Calculated properties

F6 Si1 Sn1 (Fm-3m), conduction-band electrons by r2SCAN + SOC → highest power factor over relaxation time (300 K) 15 ×10¹⁰ W/(m K² s), highest power factor over relaxation time (600 K) 36 ×10¹⁰ W/(m K² s), highest power factor over relaxation time (900 K) 51 ×10¹⁰ W/(m K² s)
Ba3SrTa2O9 (P63/m), holes by HSE06 + SOC (remark: The holes are so heavy that they may hop rather than move in bands, which the calculation assumes) → highest power factor over relaxation time (300 K) 9.0 ×10¹⁰ W/(m K² s), highest power factor over relaxation time (600 K) 8.9 ×10¹⁰ W/(m K² s), highest power factor over relaxation time (900 K) 8.9 ×10¹⁰ W/(m K² s)
sodium bifluoride (I4/mcm), conduction-band electrons by HSE06 + SOC → highest power factor over relaxation time (300 K) 3.2 ×10¹⁰ W/(m K² s), highest power factor over relaxation time (600 K) 8.8 ×10¹⁰ W/(m K² s), highest power factor over relaxation time (900 K) 16 ×10¹⁰ W/(m K² s)
potassium pentafluoroantimonate(III) (Cmcm), hole transport by r2SCAN + SOC (remark: The holes are so heavy that they may hop rather than move in bands, which the calculation assumes) → highest power factor over relaxation time (300 K) 7.7 ×10¹⁰ W/(m K² s), highest power factor over relaxation time (600 K) 9.8 ×10¹⁰ W/(m K² s), highest power factor over relaxation time (900 K) 10 ×10¹⁰ W/(m K² s)